Computed values

* Nb2CoB2 (P4/mbm): r2SCAN reflectance (450 nm) 52 %, reflectance (550 nm) 51 %, reflectance (633 nm) 53 %, reflectance (650 nm) 54 %
* AgCaSi (P-6m2, hexagonal): r2SCAN mean Bader basin volume (Ca) 13.6 Å³, mean Bader basin volume (Ag) 24.8 Å³, mean Bader basin volume (Si) 24.8 Å³
* In7Ba2Si (P-4m2, tetragonal): r2SCAN mean Bader charge (Ba) 1.28 e, mean Bader charge (In) -0.27 e, mean Bader charge (Si) -0.69 e
* cubic perovskite strontium ferrate(IV): r2SCAN volume 11.2 Å³ per atom
* AgLi5O4 (C2/m, monoclinic): LDA calculated smallest direct gap 1.388 eV
* ordered Cd0.5Zn0.5Se (R3m, rhombohedral), missing cadmium atom, in the growth limit that most favours this defect: r²SCAN+rVV10 with HSE06 band edges (remark: further charges may be stable) formation energy with Fermi level in mid gap 1.23 eV
* RbLiAg2Br4 (I222): r²SCAN+rVV10 energy above hull 27 meV/atom, cohesive energy 2.97 eV/atom, density 4.62 g/cm³
* Zr33.33O66.67 glass, interstitial cobalt atom, site-averaged: HSE06 (remark: this method missed its lab check; a learned potential made the glass; only 1 of 6 sites gave a value) vertical level above valence band (charge +3 to +4) -0.32 eV, vertical level below conduction band (charge +3 to +4) 5.56 eV